## half-Heusler ScNiBi (F-43m)
derived from AMSET without the carriers' screening of phonons (r2SCAN's bands fitted to HSE06's, with spin-orbit coupling), and from the phonons' Boltzmann equation (r2SCAN+rVV10) results
peak n-type ZT at 300 K with the calculated lattice thermal conductivity: 0.155